orthorhombic Sr2Si [Pnma] by G0W0 with the Wannier-Mott model (from r2SCAN) (remark: with the binding by the Wannier-Mott model) => calculated optical gap E_opt from G_0W_0 plus the Bethe-Salpeter equation 0.92 eV, lowest zero-momentum exciton energy E_X (G0W0/BSE) 0.92 eV
AsTeS2 [P1, No. 1] by G0W0 with the Wannier-Mott model (from r2SCAN) (remark: estimated for the indirect exciton, with the direct one at 1.89 eV, and with the binding by the Wannier-Mott model) => calculated optical gap E_opt from G_0W_0 plus the Bethe-Salpeter equation 1.73 eV